Calculated properties

1. InGaP2 (P3m1, no. 156): GFN1-xTB (tight binding) volume of the conventional unit cell (4 atoms) 96.45 Å³, volume per atom 24.11 Å³
2. Ta5Pt (P2/m, no. 10): r²SCAN volume of the conventional unit cell (6 atoms) 104.5 Å³